Calculations on tetragonal AcZnAl3 in I4mm, no. 107 with r²SCAN yield an energy above the convex hull of 0.0 meV atom⁻¹, a cohesive energy Ec of 3.58 eV atom⁻¹, a DOS at EF of 0.25 per eV per atom, a γ_bare of 2.90 mJ/(mol K²), a calculated density of 5.75 g/cm3 and a formation energy per atom including spin-orbit coupling of -0.424 eV atom⁻¹.